First-principles data

compound  space group  method  cell volume [Å³]  number of atoms in the cell
AlTaTiC  P63mc  MACE-MPA-0 (machine-learned potential)  112.6  8